Calculated properties

* Hg2Cd2SeS2Te (space group Pm, no. 6), +2% [010] uniaxial strain, lateral dimensions fixed: DFT-PBEsol (remark: without LO-TO splitting) highest-frequency Γ mode without LO–TO splitting 254 1/cm